With r²SCAN+D3(BJ), we obtain for TaSn2Se6 [C2/m] a volume of the unit cell of 465.4 Å³ and a number of atoms in the cell of 18.
Calculations on CdSb₂ [#33] with LDA yield a volume of the unit cell (12 atoms) of 405.4 Å³.